DFT results

Formula; Space group; Theory; Result
Mo2MgO4; Fd-3m, #227; PET-MAD-S 1.6 (machine-learned potential); cell volume (56 atoms) 621.9 Å³
B4NP2As; Amm2; PBE; "volume of the unit cell 173.9 Å³; number of atoms in the cell 16"
ordered Cs1.5Rb0.5PdTe0.5Se1.5; P1, #1; vdW-DF3-opt2; "unit cell volume 326.0 Å³; number of atoms in the cell 10"
ZrAg2Ca2Se4S; Cm, #8; r2SCAN; volume of the conventional unit cell (Z = 2) 471.6 Å³
AuRuLa2; Amm2, #38; r2SCAN; cell volume V (Z = 2) 205.6 Å³
Re2AlGaSi2; P21/m; r2SCAN; "unit cell volume 162.6 Å³; number of atoms in the cell 12"
double perovskite TaLa2NaO6; -; r2SCAN+rVV10; unit-cell volume (Z = 2) 273.6 Å³
CrNb8; I4/mmm, #139; r2SCAN; unit cell volume (Z = 2) 311.5 Å³
ordered Ag2Si0.5Ge0.5Se3; Cm, #8; PBEsol; "unit cell volume 588.8 Å³; number of atoms in the cell 24"
Pd2RbTe3; R-3m, #166; r2SCAN+rVV10; "volume of the unit cell (hexagonal axes) 1097 Å³; number of formula units Z 6"
ilmenite-type manganese metagermanate; -; r2SCAN; unit cell volume (hexagonal axes, Z = 6) 312.0 Å³
TaNb2; Cmcm; SG4; "unit cell volume (Z = 4) 211.3 Å³; volume per atom 17.61 Å³"